Ga16Sn7ReO32 (Cm) | DFT (r2SCAN) | unit cell volume 1658 Å³ | number of atoms in the cell 112
Ba2SnH6 (R-3m) | DFT (r2SCAN) | unit cell volume (hexagonal axes, 27 atoms) 461.2 Å³
Pd3Pt2Sb (Cmmm) | DFT (r2SCAN) | unit cell volume (Z = 2) 190.1 Å³
WMo3S8 (Pmm2) | PBE+D3(BJ) | unit cell volume 207.7 Å³ | number of formula units Z 1 | volume per atom 17.31 Å³
ordered Al0.5In0.5P0.25As0.75 (Pmm2) | DFT (PBEsol) | unit cell volume 199.7 Å³ | number of atoms in the cell 8
CsLaTa2O6 (Fm-3m) | DFT (r2SCAN) | unit cell volume (Z = 4) 544.7 Å³
Ni3Cd2Sn2 (C2/m) | DFT (PBE) | unit cell volume 257.2 Å³ | number of atoms in the cell 14
Zr2NbCN2 (P-3m1) | DFT (PBE) | unit cell volume (Z = 1) 71.71 Å³ | volume per atom 11.95 Å³
ordered Hf0.5Zr0.5O2 (I41/a) | vdW-DF-cx | unit cell volume (24 atoms) 267.2 Å³
Ge2Fe2O5 (P-3m1) | rev-vdW-DF2 | unit cell volume (Z = 1) 108.9 Å³
ZrRhPdAg (Pmmm) | SCAN | unit cell volume (Z = 1) 64.35 Å³
cubic lead zirconium oxide | DFT (PBEsol) | unit cell volume 71.47 Å³ | number of formula units Z 1 | volume per atom 14.29 Å³